Simulation summary

With PET-OMat-S (machine-learned potential), we obtain for NbPt (space group Pmma) a unit cell volume of 66.31 Å³ and a number of atoms in the cell of 4.

With LDA, we obtain for SrAsP2 (space group Cm) a unit cell volume (Z = 4) of 347.0 Å³.

Calculations on In6GaAlP8 (space group R3m) with PET-OMAD-S (machine-learned potential) yield a unit cell volume (hexagonal axes) of 1157 Å³ and a number of atoms in the cell of 48.

Calculations on Hf3N4 (space group P63/m) with PBE yield a unit cell volume (Z = 2) of 237.6 Å³.

Calculations on ScGaN2 (space group R-3m) with PBE yield a unit cell volume (hexagonal axes, 24 atoms) of 254.9 Å³ and a volume per atom of 10.62 Å³.

Calculations on SnGe12Si4 (space group Fd-3m) with HSE06 yield a unit cell volume (136 atoms) of 3559 Å³.

With r2SCAN, we obtain for NaCuSe (space group P4/nmm) a unit cell volume of 112.7 Å³, a number of formula units Z of 2 and a volume per atom of 18.79 Å³.

With r2SCAN, we obtain for Ba2In2O5 (barium indium oxide) (space group Ima2) a unit cell volume (36 atoms) of 613.4 Å³.

Calculations on WC-type tantalum(III) nitride with r2SCAN yield a unit cell volume of 21.54 Å³ and a number of atoms in the cell of 2.

With r2SCAN, we obtain for YZr3N4 (space group Pm-3m) a unit cell volume (8 atoms) of 100.7 Å³.

Calculations on rutile tantalum(IV) oxide (space group P42/mnm) with CHGNet 0.3.0 (machine-learned potential) yield a unit cell volume of 71.89 Å³, a number of atoms in the cell of 6 and a volume per atom of 11.98 Å³.

With r2SCAN, we obtain for TaPt5Be (space group P4/mmm) a unit cell volume of 103.4 Å³ and a number of formula units Z of 1.